Calculations on a neutral palladium-on-hafnium antisite (Pd_{Hf}) in tetragonal AuHfPd2 [#123] (32-atom host supercell, chemical potentials taken from the elemental phases) with MACE-MPA-0 (machine-learned potential) yield an E_form of 1.61 eV.

With DFT (r2SCAN), we obtain for a neutral Cl vacancy in Sm2SCl4 [C2/c] (site 8f at 0.09 0.4 0.42, Cl-rich) an E_form of 4.34 eV.

With DFT (LDA), we obtain for a neutral hafnium-on-nickel antisite (Hf_{Ni}) in tetragonal GeHf4Ni [#97] (24-atom host supercell, chemical potentials taken from the elemental phases) (remark: doubtful: it includes the strain energy of another functional's geometry) an E_form of 1.32 eV.

With r2SCAN+rVV10, we obtain for a neutral vacancy on the oxygen sublattice (V_{O}) in dehydroxylated pyrophyllite (Al2O11Si4) [#2] (lattice site 1a (0 0 0), μ_O at the O-rich limit) an E_form of 5.92 eV.

With DFT (r2SCAN), we obtain for a neutral cobalt-on-iridium antisite (Co_{Ir}) in tetragonal CoIrTa4 [#124] (24-atom host supercell, chemical potentials taken from the elemental phases) an E_form of 0.70 eV.

Calculations on a neutral Nb interstitial in NbMnAu2 [P4/mmm] (32-atom cell, from the pure elements) with DFT (r2SCAN) (remark: doubtful: it includes the strain energy of another functional's geometry) yield an E_form of 6.01 eV.

With revTPSS, we obtain for a neutral magnesium-on-calcium antisite (Mg_{Ca}) (site 2 of 2) in tetragonal Ca3MgO4 [#123] (32-atom host supercell, chemical potentials taken from the elemental phases) (remark: doubtful: it includes the strain energy of another functional's geometry) an E_form of 0.71 eV.

With DFT (r2SCAN), we obtain for a neutral vacancy on the titanium sublattice (V_{Ti}) (10-fold site) in tetragonal Cu2PdTi2 [#129] (40-atom host supercell, chemical potentials taken from the elemental phases) (remark: doubtful) an E_form of 2.62 eV.

Calculations on a neutral vacancy on the scandium sublattice (V_{Sc}) in monoclinic Al4LaSc [#12] (36-atom host supercell, chemical potentials taken from the elemental phases) with PET-MAD-S 1.6 (machine-learned potential) yield an E_form of 1.53 eV.

With DFT (r2SCAN), we obtain for a neutral Cu vacancy in LaCuO3 [Pm-3m] (Cu-rich) (remark: Another defect let the crystal relax to a form that is 16 meV per atom lower, so the crystal is unstable at 0 K, and these numbers are for the undistorted form) an E_form of 3.62 eV.

With hybrid DFT (HSE06), we obtain for a neutral vacancy on the palladium sublattice (V_{Pd}) (10-fold site) in monoclinic As4Co2Pd2Ti3 [#6] (33-atom host supercell, chemical potentials taken from the elemental phases) (remark: doubtful: it includes the strain energy of another functional's geometry) an E_form of 1.42 eV.

Calculations on a neutral vacancy on the cobalt sublattice (V_{Co}) in cubic Co7NiSi16 [#225] (lattice site 4a (0 0 0), μ_Co at the Co-rich limit) with DFT (r2SCAN) yield an E_form of 2.03 eV.